Simulation summary

crystal; space group; functional; result
intermetallic Y3Ir2PtSn3; P-62m; r²SCAN; conventional cell volume (Z = 1) 191.2 Å³
magnesium zinc cadmium oxide (Mg3Zn2CdO6); Pm; PBEsol; "cell volume V (12 atoms) 150.5 Å³; volume per atom 12.54 Å³"
In3BO3; P63/m; r²SCAN; "volume of the conventional unit cell 226.8 Å³; number of atoms in the cell 14; volume per atom 16.20 Å³"
Li2NbBiO6; R3; LDA; unit cell volume (hexagonal axes, Z = 3) 339.0 Å³
intermetallic Au4Ag2LiCd2; Cm; PBEsol; unit cell volume (18 atoms) 306.8 Å³
aluminum niobium oxide (AlNbO4); Pnc2; MACE-MPA-0+D3(BJ) (machine-learned potential); cell volume (12 atoms) 123.6 Å³
SiI4; Pa-3; HSE06; "unit cell volume 2258 Å³; number of formula units Z 8"
aluminum selenide (Al2Se3); Imm2; LDA; "unit-cell volume 236.8 Å³; number of atoms in the cell 10; volume per atom 23.68 Å³"
GeSiC; I-4m2; r²SCAN; unit cell volume (Z = 4) 167.8 Å³
intermetallic YAg4Ga; F-43m; r²SCAN; "volume of the unit cell 465.7 Å³; number of formula units Z 4"
ErCu6O8Cl; Fm-3m; r2SCAN+U; unit cell volume (64 atoms) 772.5 Å³
Ga2InP3; P3m1; PBEsol; volume of the unit cell (12 atoms) 261.7 Å³